Simulation summary

Within r2SCAN+U, Na2VO(P2O7) (space group P2_1/c, no. 14) is found to have an effective density of valence states at 300 K of 2.8e+20 per cm³, a distance to the next valence band of its spin of 0.09 eV and a distance to the valence top of the other spin of 0.13 eV.
Within DFT (r2SCAN), CsIrNbO6 (space group Imma, no. 74) is found to have a sizes of spin moments (with spin-orbit coupling, Ir) of 0.89 μB.
Within r2SCAN+rVV10, a (11-20)-oriented surface of ordered Ba0.5Ca0.5As (space group P-6m2, no. 187) (14.2 Å film) is found to have a work function of 2.75 eV.
SrRhGe2Si (space group I4mm, no. 107) was studied in DFT (r2SCAN), where its width of hyperbolic range equals 0.00 eV and its mean interband ε2 from 800 to 2500 nm equals 47.
Within r2SCAN+rVV10 and r2SCAN, Ag2SnTeS2 (space group Cmc21) is found to have an elastic constant (C44) of 9.9 GPa, an elastic constant (C55) of 9.7 GPa and an elastic constant (C66) of 9.7 GPa.
Rb4Tc6S13 (space group C2/c, no. 15) was studied in DFT (r2SCAN), where its bulk over shear modulus equals 2.37, its longitudinal sound speed equals 3.37 km/s, its transverse sound speed equals 1.75 km/s, its mean sound speed equals 1.96 km/s, its Debye temperature equals 200 K and its minimum lattice thermal conductivity equals 0.45 W/(m K).
Within DFT (r2SCAN), KSr2AtO6 (space group R-3, no. 148) is found to have an electron density of states mass of 0.81 m_e, an effective density of conduction states at 300 K of 1.8e+19 per cm³, a distance to the next conduction band of 3.69 eV, a hole mass of 3.7 m_e, a hole density of states mass of 7.2 m_e and an effective density of valence states at 300 K of 4.8e+20 per cm³.
Within DFT (r2SCAN), Sn substituting for Ga (next to 3 As and 1 P) in Ga3AlPAs3 (space group Pmm2) (1 in 12) is found to have a lattice constant a of 3.993 Å, a lattice constant b of 8.024 Å, a lattice constant c of 5.664 Å, a mean distance from the doped site to its 4 nearest neighbours of 2.629 Å and a change in volume per atom of 2.418 %.